ordered BeI1.25Br0.75 (space group P1, triclinic) | PET-MAD-S 1.6+D3(BJ) (machine-learned potential) | unit cell volume (12 atoms) 379.8 Å³
Al3Ag4MgCa2 (space group P-4m2, tetragonal) | DFT (r2SCAN) | conventional cell volume (Z = 1) 213.3 Å³
Rb4O8I3Cl (space group Imm2, orthorhombic) | hybrid DFT (HSE06) | conventional cell volume 708.3 Å³ | number of formula units Z 2
SbAl (space group Pmmn, orthorhombic) | DFT (PBE) (remark: doubtful: it relaxed to a cell whose proportions differ from the given one's by over 8%) | unit cell volume 103.1 Å³ | number of atoms in the cell 4 | volume per atom 25.77 Å³